Calculated properties

TiSiTe6 (C2/m) was studied in HSE06, where its calculated band gap equals 0.6 eV.

Cd$_{5}$Y$_{2}$O$_{8}$ (Immm, no. 71) was studied in HSE06, where its calculated band gap equals 1.7 eV.